Calculated properties

HSE06 gives SrLaMnSbO6 (P21) an average altermagnetic spin splitting (HSE06) of 0.005 eV.